1. Hf2TiRu3 (P4/mmm), 99Ru Mössbauer spectrum: r2SCAN mean isomer shift against Ru metal -0.06 mm/s
2. Ti5MnRu6 (Immm), 99Ru Mössbauer spectrum: r2SCAN mean isomer shift against Ru metal -0.01 mm/s
3. Ru3Sc2Y (P4/mmm), ruthenium-99 Mössbauer spectra: r2SCAN mean isomer shift against Ru metal -0.15 mm/s